{"formula": "CuMoSe3Te", "sg": "Pm", "xc": "rev-vdW-DF2", "average Cu-site bond length (6 nearest neighbors) [Å]": 2.546}